DFT results

Compound & Space group & System & Functional & Remark & Surface ionization energy [eV] \\
\hline
PdFeLa$_{2}$O$_{6}$ & R-3 & (11-20) face, d$_{slab}$ = 5.6 Å & r²SCAN & not the ground state & 5.27 \\
BSi$_{2}$As & I-42d & (110) face, d$_{slab}$ = 3.6 Å & HSE & - & 5.11 \\
Sc$_{3}$RbF$_{10}$ & Pmma & (001) face, outermost layer half a layer of Sc, subsurface Rb, from the bulk band edges & r²SCAN & - & 8.84 \\
SnScCuSeS$_{2}$ & Cmcm & (010) face, outermost layer Sn, subsurface 2 S, from the bulk band edges & HSE & - & 4.77 \\
Cu$_{2}$Ca$_{4}$BaN$_{4}$ & P4/ncc & (110) face, outermost layer half a layer of Ba, subsurface CuN$_{2}$, from the bulk band edges & r²SCAN & - & 2.07 \\
SnCrCuS$_{4}$ & Imma & (001) face, outermost layer 2 S, subsurface 2 Sn, from the bulk band edges & r²SCAN & - & 5.50 \\
LiCdBO3 & P-1 & (001) surface, 5.5 Å film & HISS+SOC & - & 7.49 \\
NiAs2O6 & P-31m & (10-11) surface, ending in O over O and As, from the bulk band edges & HSE & - & 9.18 \\
TaCrSr$_{2}$O$_{6}$ & Fm-3m & (100) face, outermost layer CrTaO$_{4}$, subsurface Sr$_{2}$O$_{2}$, from the bulk band edges & HSE & - & 5.94 \\
Al$_{4}$P$_{2}$AsSb & P3m1 & (11-20) face, d$_{slab}$ = 6.0 Å & r²SCAN & - & 5.42 \\
Sb$_{2}$SeTe$_{2}$ & P-1 & two-dimensional crystal, 2-layer slab & HSE06+D3 & - & 5.12 \\
ZnSr$_{2}$PAs & Cmc2$_{1}$ & (110) face, d$_{slab}$ = 12.2 Å & GGA-PBEsol & - & 2.73 \\
ordered GeS$_{0.5}$Te$_{0.5}$ & P2$_{1}$/m & (100) face, d$_{slab}$ = 17.3 Å & LAK & - & 4.46 \\
Ba3O2S & P-3m1 & (10-12) surface, ending in Ba over O, from the bulk band edges & HSE & - & 4.24 \\
Al$_{3}$Fe & P4$_{2}$/mnm & (111) face, outermost layer 2 Al, subsurface Fe, from the bulk band edges & r²SCAN & - & 4.50 \\
ZnCN$_{2}$ & I-42d & (310) face, outermost layer Zn, subsurface N, from the bulk band edges & HSE & - & 6.85 \\
Er$_{2}$SeS$_{2}$ & Immm & (011) face & r2SCAN+rVV10 & 4f levels left out & 6.23 \\
MgCu$_{2}$SiSeS$_{3}$ & Cm & (11-2) face, outermost layer Cu, subsurface S, from the bulk band edges & r²SCAN & - & 5.18 \\
Ag$_{2}$KSbSe$_{4}$ & I-42m & (100) face, d$_{slab}$ = 17.5 Å & MS1 & - & 4.91 \\
YSc3O6 & Ia-3 & (110) surface, ending in ScO over O and Sc2O2, from the bulk band edges & r²SCAN & - & 5.84 \\
anti-Ruddlesden-Popper Ca4Sb2O & I4/mmm & (001) surface, ending in Ca over Sb, from the bulk band edges & r2SCAN+rVV10 & - & 3.99 \\
V$_{2}$Ca$_{3}$O$_{8}$ & C2/m & (001) face, outermost layer Ca, subsurface 3 O, from the bulk band edges & HSE & - & 5.25 \\
Be2Ge2AsP3 & C2 & (11-1) surface, ending in P over BeGe, from the bulk band edges & r²SCAN & - & 5.48 \\
double perovskite Ba2MgWO6 & Fm-3m & (100) surface, ending in MgWO4 over O, from the bulk band edges & r²SCAN & - & 6.60 \\